First-principles data

orthorhombic PbSi<sub>5</sub>C<sub>6</sub> [No. 25]
functional: DFT (r2SCAN)
wavenumber of the lowest-lying optical phonon at the Brillouin zone centre (negative if imaginary): 113.0 1/cm
linear CTE α<sub>avg</sub> (300 K): 2.802 ×10⁻⁶ K⁻¹
Grüneisen parameter at 300 K: 0.792
isobaric heat capacity C<sub>p</sub> at T = 300 K: 175.8 J/(mol K)
entropy at 298.15 K: 134.0 J/(mol K)

orthorhombic Nb<sub>2</sub>RuMo [No. 47]
functional: DFT (r2SCAN)
wavenumber of the lowest-lying optical phonon at the Brillouin zone centre (negative if imaginary): 106.5 1/cm
linear CTE α<sub>avg</sub> (300 K): 6.360 ×10⁻⁶ K⁻¹
Grüneisen parameter at 300 K: 1.828
isobaric heat capacity C<sub>p</sub> at T = 300 K: 96.68 J/(mol K)
entropy at 298.15 K: 125.24 J/(mol K)

TaRhNi2 [P4/mmm]
functional: PET-OMAD-S (machine-learned potential)
wavenumber of the lowest-lying optical phonon at the Brillouin zone centre (negative if imaginary): 127.1 1/cm
linear CTE α<sub>avg</sub> (300 K): 9.976 ×10⁻⁶ K⁻¹
Grüneisen parameter at 300 K: 2.245
isobaric heat capacity C<sub>p</sub> at T = 300 K: 95.72 J/(mol K)
entropy at 298.15 K: 125.12 J/(mol K)

Ge [Cmcm]
functional: DFT (PBEsol)
wavenumber of the lowest-lying optical phonon at the Brillouin zone centre (negative if imaginary): 32.78 1/cm
linear CTE α<sub>avg</sub> (300 K): 5.106 ×10⁻⁶ K⁻¹
Grüneisen parameter at 300 K: 0.575
isobaric heat capacity C<sub>p</sub> at T = 300 K: 23.23 J/(mol K)
entropy at 298.15 K: 33.66 J/(mol K)
measured: Ge (Fd-3m): linear thermal expansion coefficient 5.8 10⁻⁶/K (p-type), heat capacity 22.5 J/(mol K) (historical 1886 measurement); Ge (cubic, Fd-3m): standard entropy 31.09 J/(mol K) (298.15 K); Ge (diamond, Fd-3m): Grüneisen parameter 0.77

tetragonal GeSi<sub>4</sub>C<sub>5</sub> [No. 82]
functional: DFT (r2SCAN)
wavenumber of the lowest-lying optical phonon at the Brillouin zone centre (negative if imaginary): 289.8 1/cm
linear CTE α<sub>avg</sub> (300 K): 2.530 ×10⁻⁶ K⁻¹
Grüneisen parameter at 300 K: 0.766
isobaric heat capacity C<sub>p</sub> at T = 300 K: 139.3 J/(mol K)
entropy at 298.15 K: 91.43 J/(mol K)

Al2Ga3N5 [Imm2]
functional: DFT (PBEsol)
wavenumber of the lowest-lying optical phonon at the Brillouin zone centre (negative if imaginary): 127.4 1/cm
linear CTE α<sub>avg</sub> (300 K): 3.394 ×10⁻⁶ K⁻¹
Grüneisen parameter at 300 K: 0.780
isobaric heat capacity C<sub>p</sub> at T = 300 K: 168.2 J/(mol K)
entropy at 298.15 K: 142.5 J/(mol K)

orthorhombic Ge<sub>2</sub>Si<sub>3</sub> [No. 74]
functional: DFT (r2SCAN)
wavenumber of the lowest-lying optical phonon at the Brillouin zone centre (negative if imaginary): 75.34 1/cm
linear CTE α<sub>avg</sub> (300 K): 3.494 ×10⁻⁶ K⁻¹
Grüneisen parameter at 300 K: 0.550
isobaric heat capacity C<sub>p</sub> at T = 300 K: 105.40 J/(mol K)
entropy at 298.15 K: 120.35 J/(mol K)

AlPS4 [I-4]
functional: DFT (PBEsol)
wavenumber of the lowest-lying optical phonon at the Brillouin zone centre (negative if imaginary): 101.3 1/cm
orientationally averaged electronic relative permittivity ε<sub>r</sub>,∞: 5.457
linear CTE α<sub>avg</sub> (300 K): 12.19 ×10⁻⁶ K⁻¹
Grüneisen parameter at 300 K: 0.548
isobaric heat capacity C<sub>p</sub> at T = 300 K: 125.46 J/(mol K)
entropy at 298.15 K: 150.24 J/(mol K)

trigonal CaZn<sub>2</sub>As<sub>2</sub> [No. 164]
functional: DFT (PBEsol)
wavenumber of the lowest-lying optical phonon at the Brillouin zone centre (negative if imaginary): 60.37 1/cm
linear CTE α<sub>avg</sub> (300 K): 14.13 ×10⁻⁶ K⁻¹
basal-plane linear expansion coefficient α<sub>⊥</sub> at 300 K: 11.95 ×10⁻⁶ K⁻¹
α<sub>c</sub> at 300 K: 18.49 ×10⁻⁶ K⁻¹
Grüneisen parameter at 300 K: 1.406
isobaric heat capacity C<sub>p</sub> at T = 300 K: 121.00 J/(mol K)

W2IrNi [P4/mmm]
functional: DFT (PBEsol)
wavenumber of the lowest-lying optical phonon at the Brillouin zone centre (negative if imaginary): 111.3 1/cm
linear CTE α<sub>avg</sub> (300 K): 6.701 ×10⁻⁶ K⁻¹
Grüneisen parameter at 300 K: 2.203
isobaric heat capacity C<sub>p</sub> at T = 300 K: 98.84 J/(mol K)
entropy at 298.15 K: 141.08 J/(mol K)

cubic Fe<sub>3</sub>GaN [No. 221]
functional: PET-OMAD-S (machine-learned potential)
wavenumber of the lowest-lying optical phonon at the Brillouin zone centre (negative if imaginary): 155.9 1/cm
linear CTE α<sub>avg</sub> (300 K): 9.219 ×10⁻⁶ K⁻¹
Grüneisen parameter at 300 K: 2.005
isobaric heat capacity C<sub>p</sub> at T = 300 K: 104.80 J/(mol K)
entropy at 298.15 K: 122.00 J/(mol K)

orthorhombic LaInTe<sub>2</sub> [No. 38]
functional: PET-OMAD-S (machine-learned potential)
wavenumber of the lowest-lying optical phonon at the Brillouin zone centre (negative if imaginary): 35.98 1/cm
linear CTE α<sub>avg</sub> (300 K): 11.09 ×10⁻⁶ K⁻¹
Grüneisen parameter at 300 K: 1.154
isobaric heat capacity C<sub>p</sub> at T = 300 K: 99.28 J/(mol K)
entropy at 298.15 K: 193.24 J/(mol K)

cubic MgAuIn [No. 216]
functional: PET-OMAD-S (machine-learned potential)
wavenumber of the lowest-lying optical phonon at the Brillouin zone centre (negative if imaginary): 126.2 1/cm
linear CTE α<sub>avg</sub> (300 K): 20.28 ×10⁻⁶ K⁻¹
Grüneisen parameter at 300 K: 2.240
isobaric heat capacity C<sub>p</sub> at T = 300 K: 74.91 J/(mol K)
entropy at 298.15 K: 120.93 J/(mol K)

cubic Sc<sub>3</sub>SiC [No. 221]
functional: DFT (PBEsol)
wavenumber of the lowest-lying optical phonon at the Brillouin zone centre (negative if imaginary): 184.5 1/cm
linear CTE α<sub>avg</sub> (300 K): 8.150 ×10⁻⁶ K⁻¹
Grüneisen parameter at 300 K: 1.350
isobaric heat capacity C<sub>p</sub> at T = 300 K: 107.25 J/(mol K)
entropy at 298.15 K: 117.05 J/(mol K)

cubic RuCuAl<sub>6</sub> [No. 225]
functional: DFT (r2SCAN)
wavenumber of the lowest-lying optical phonon at the Brillouin zone centre (negative if imaginary): 113.0 1/cm
linear CTE α<sub>avg</sub> (300 K): 15.80 ×10⁻⁶ K⁻¹
Grüneisen parameter at 300 K: 2.410
isobaric heat capacity C<sub>p</sub> at T = 300 K: 187.36 J/(mol K)
entropy at 298.15 K: 218.64 J/(mol K)

rhombohedral MgPbSSe [No. 160]
functional: DFT (r2SCAN)
wavenumber of the lowest-lying optical phonon at the Brillouin zone centre (negative if imaginary): 67.70 1/cm
linear CTE α<sub>avg</sub> (300 K): 18.66 ×10⁻⁶ K⁻¹
basal-plane linear expansion coefficient α<sub>⊥</sub> at 300 K: 17.91 ×10⁻⁶ K⁻¹
α<sub>c</sub> at 300 K: 20.16 ×10⁻⁶ K⁻¹
Grüneisen parameter at 300 K: 2.050
isobaric heat capacity C<sub>p</sub> at T = 300 K: 98.80 J/(mol K)